{"formula": "AuSbO4", "sg": "P2/m", "xc": "r2SCAN+rVV10", "unit cell volume (Z = 1) [Å³]": 79.74}
{"formula": "thallium silver indium fluoride Tl2AgIn3F12", "sg": "R-3m", "xc": "r2SCAN", "unit cell volume (hexagonal axes) [Å³]": 935.8, "number of formula units Z": 3}
{"formula": "InGaSb2P4", "sg": "Amm2", "xc": "r2SCAN", "unit cell volume (16 atoms) [Å³]": 347.6}
{"formula": "SbGaAs2", "sg": "R3m", "xc": "LDA", "unit cell volume (hexagonal axes, Z = 3) [Å³]": 325.4, "volume per atom [Å³]": 27.12}
{"formula": "TaIr5 intermetallic", "sg": "P4/mmm", "xc": "r2SCAN+rVV10", "unit cell volume (12 atoms) [Å³]": 174.1}
{"formula": "BaRa2Ga3Si3H3", "sg": "R3", "xc": "rMS-RPBEl", "unit cell volume (hexagonal axes, Z = 3) [Å³]": 791.9}
{"formula": "ZrVSb", "sg": "P4/nmm", "xc": "r2SCAN+rVV10", "unit cell volume (6 atoms) [Å³]": 115.0}
{"formula": "beta-K2SO4-type barium orthosilicate", "xc": "r2SCAN", "unit cell volume [Å³]": 447.6, "number of atoms in the cell": 28, "volume per atom [Å³]": 15.98}
{"formula": "vanadium tin iridium sulfide VSnIrS6", "sg": "Cm", "xc": "rev-vdW-DF2", "unit cell volume (18 atoms) [Å³]": 349.1}
{"formula": "MgTeO4", "sg": "I-4", "xc": "HSEsol", "unit cell volume [Å³]": 267.1, "number of atoms in the cell": 12}
{"formula": "AgAl intermetallic", "sg": "R-3m", "xc": "EAM (force field)", "unit cell volume (hexagonal axes, 12 atoms) [Å³]": 200.6}
{"formula": "scandium gallium oxide ScGaO3", "sg": "P6_3cm", "xc": "r2SCAN", "unit cell volume [Å³]": 326.1, "number of atoms in the cell": 30}
{"formula": "In4Al2As3Sb3", "sg": "P3m1", "xc": "r2SCAN", "unit cell volume [Å³]": 358.7, "number of formula units Z": 1}
{"formula": "potassium tin iodide K2SnI4", "sg": "Cmmm", "xc": "r2SCAN+rVV10", "unit cell volume [Å³]": 651.8, "number of atoms in the cell": 14, "volume per atom [Å³]": 46.56}
{"formula": "Ta3Mo3Al2C4", "sg": "P-3m1", "xc": "PBEsol", "unit cell volume (Z = 1) [Å³]": 151.6}
{"formula": "cesium sodium tin chloride CsNaSn2Cl6", "sg": "R3", "xc": "r2SCAN", "unit cell volume (hexagonal axes) [Å³]": 998.8, "number of formula units Z": 3}
{"formula": "titanium niobium molybdenum phosphide TiNbMoP3", "sg": "R3", "xc": "r2SCAN+SOC", "unit cell volume (hexagonal axes, Z = 3) [Å³]": 273.9, "volume per atom [Å³]": 15.22}
{"formula": "W2Ru6B", "sg": "Fm-3m", "xc": "r2SCAN", "unit cell volume [Å³]": 479.2, "number of atoms in the cell": 36}
{"formula": "LaAg2GeSi", "sg": "I4mm", "xc": "r2SCAN-L", "unit cell volume [Å³]": 205.1, "number of atoms in the cell": 10}
{"formula": "zirconium titanium silicide Zr2TiSi6", "sg": "C222", "xc": "vdW-DF2", "unit cell volume (Z = 2) [Å³]": 307.0}
{"formula": "Sc8FeCu2 intermetallic", "sg": "C2/m", "xc": "PBEsol", "unit cell volume (Z = 2) [Å³]": 421.9, "volume per atom [Å³]": 19.18}
{"formula": "tantalum sulfide Ta2S", "sg": "P4/nmm", "xc": "rVV10", "unit cell volume (6 atoms) [Å³]": 107.1}
{"formula": "scandium rhodium copper boride ScRh2CuB", "sg": "P4/mmm", "xc": "PET-OMat-S (machine-learned potential)", "unit cell volume (Z = 1) [Å³]": 68.29}
{"formula": "R-phase bismuth ferrite", "xc": "SevenNet-l3i5 (machine-learned potential)", "unit cell volume (hexagonal axes, 30 atoms) [Å³]": 388.0}